Simulation summary

Compound, Symmetry, System, measured, Method, Remark, Result
Sr3In4Al2, C2/m, -, -, r²SCAN, -, colour parameter L* 81; CIELAB a* -1; colour coordinate b* 2; chroma (C*ab) 2
ScZrZn2Ga2, P-3m1, -, -, r²SCAN, -, Zn–Ga nearest-neighbor distance 2.46 angstrom; Sc–Ga nearest-neighbor distance 2.94 angstrom; Zr–Zn nearest-neighbor distance 2.97 angstrom
La2PSe, R-3m, -, -, r2SCAN+rVV10, -, density of states at the Fermi energy 0.39 per eV per atom
CrB-type YGe, Cmcm, -1.2% uniaxial strain along [100], "unstrained YGe (Cmcm): band gap 0 eV (metallic, no gap)", HSE06, -, calculated E_gap 0.0 eV
zinc hexafluoroantimonate, P-1, -, -, r2SCAN+rVV10, -, K0 29 GPa
YOBr, Pmmn, -, -, r²SCAN, -, calculated lowest direct bandgap 5.06 eV
monoclinic hafnium oxide, P21/c, C_O–F_i complex, -, HSE06, C_O–F_i can rearrange into a lower defect, metastable charge-state transition level (3-/2-) referenced to the VBM 3.13 eV; metastable charge-state transition level (3-/2-) under the CBM 2.56 eV
Sb2As2TeSe5, Cm, -, -, rVV10, doubtful: the gap is so narrow that the bands may be inverted, hole effective mass (harmonic mean over directions) 0.588 m_e
beta-lead(II) oxide, Pbcm, Li_Pb, -, r2SCAN+rVV10 with HSE06 band edges, further charges may be stable, charge-state transition level (1-/0) referenced to the VBM 0.48 eV; charge-state transition level (1-/0) under the CBM 2.48 eV
LaIrCoO6, P312, -, -, LDA+SOC, -, calculated E_gap 0.0 eV
C10H12N4OS, P-1, -, -, r2SCAN+rVV10, -, average volume per atom 9 Å³/atom
Sc5NbCo6, Immm, -, -, r²SCAN, -, 44 component of the elastic stiffness tensor in Voigt notation 68.3 GPa; 55 component of the elastic stiffness tensor in Voigt notation 80.0 GPa; 66 component of the elastic stiffness tensor in Voigt notation 68.3 GPa